Simulation summary

DFT-HSE06 run on Pb3SnSeTe2S [Fmm2] finished: conventional cell volume = 1990 Å³, number of atoms in the cell = 64
PBE+D3(BJ) run on W2Mo2S7Se [P3m1] finished: conventional cell volume = 211.5 Å³, number of atoms in the cell = 12
PET-OMat-S (machine-learned potential) run on Zn7S2Se2Te3 [No. 160] finished: conventional cell volume (hexagonal axes, 42 atoms) = 1054 Å³
DFT-HSE06 run on Ca4SnSiO8 [No. 65] finished: conventional cell volume (28 atoms) = 336.5 Å³
DFT-r2SCAN run on Pb2CdRuO6 [No. 12] finished: conventional cell volume (20 atoms) = 269.8 Å³
DFT-PBEsol run on RbMgH2Cl [No. 123] finished: conventional cell volume (5 atoms) = 91.31 Å³
DFT-r2SCAN run on Ta2MoN3 [No. 187] finished: conventional cell volume (Z = 1) = 63.65 Å³, volume per atom = 10.61 Å³
DFT-r2SCAN run on BaSr2Ti3O9 [No. 123] finished: conventional cell volume (15 atoms) = 183.7 Å³